Calculated properties

With r²SCAN, we obtain for K2PbP2O7 in P-1, triclinic an energy above hull (E_hull) of 0.0 meV per atom, a cohesive energy per atom of 4.93 eV/atom, a ρ of 4.25 g/cm3 and an E_form (SOC) of -2.307 eV/atom. Calculations on Zr4InSnC2 in P-6m2, hexagonal with r²SCAN yield an a-axis resistivity at 300 K of 16 μΩ-cm and a resistivity ρ_c at T = 300 K of 44 μΩ-cm.